{"formula": "tetragonal AgAlH6K2", "sg": "No. 139", "xc": "DFT-r2SCAN", "nearest neighbours (Al–H) [Å]": 1.75, "nearest neighbours (Ag–H) [Å]": 1.83, "nearest neighbours (K–H) [Å]": 2.79}
{"formula": "YV2Ga4", "sg": "I4/mmm", "xc": "DFT-r2SCAN", "nearest neighbours (Ga–Ga) [Å]": 2.59, "nearest neighbours (V–V) [Å]": 2.66, "nearest neighbours (Y–Ga) [Å]": 2.85}
{"formula": "tetragonal AuInSrZn2", "sg": "No. 107", "xc": "DFT-r2SCAN", "nearest neighbours (Au–Zn) [Å]": 2.61, "nearest neighbours (Zn–In) [Å]": 2.71, "nearest neighbours (Sr–Zn) [Å]": 3.47}
{"formula": "tetragonal Al3Hf4Nb", "sg": "No. 123", "xc": "DFT-r2SCAN", "nearest neighbours (Hf–Al) [Å]": 2.90, "nearest neighbours (Hf–Nb) [Å]": 2.90}
{"formula": "La2PdZn4Al3", "sg": "P-4m2", "xc": "DFT-r2SCAN", "nearest neighbours (Zn–Al) [Å]": 2.51, "nearest neighbours (Pd–Zn) [Å]": 2.55, "nearest neighbours (La–Al) [Å]": 3.33}
{"formula": "tetragonal Ag4F5Na", "sg": "No. 87", "xc": "DFT-r2SCAN", "nearest neighbours (Na–F) [Å]": 2.22, "nearest neighbours (Ag–F) [Å]": 2.31}
{"formula": "SrMg2Sn", "sg": "P4/nmm", "xc": "DFT-r2SCAN", "nearest neighbours (Mg–Sn) [Å]": 2.94, "nearest neighbours (Sr–Sn) [Å]": 3.44}
{"formula": "cubic As4Pt3Zr3", "sg": "No. 220", "xc": "DFT-r2SCAN", "nearest neighbours (Pt–As) [Å]": 2.56, "nearest neighbours (Zr–Pt) [Å]": 2.77}
{"formula": "tetragonal MnPdSi2Y", "sg": "No. 119", "xc": "DFT-r2SCAN", "nearest neighbours (Si–Si) [Å]": 2.34, "nearest neighbours (Mn–Si) [Å]": 2.47, "nearest neighbours (Pd–Si) [Å]": 2.47, "nearest neighbours (Y–Si) [Å]": 3.09}
{"formula": "monoclinic Ca2InMg3Pt2", "sg": "No. 8", "xc": "DFT-r2SCAN", "nearest neighbours (Mg–Pt) [Å]": 2.72, "nearest neighbours (Pt–In) [Å]": 2.81, "nearest neighbours (Ca–Pt) [Å]": 2.98}
{"formula": "cubic IrY2Zn", "sg": "No. 225", "xc": "DFT-r2SCAN", "nearest neighbours (Y–Ir) [Å]": 3.01, "nearest neighbours (Y–Zn) [Å]": 3.01}
{"formula": "Ca8AgN4", "sg": "I4/m", "xc": "DFT-r2SCAN", "nearest neighbours (Ca–N) [Å]": 2.39, "nearest neighbours (Ag–Ca) [Å]": 3.57}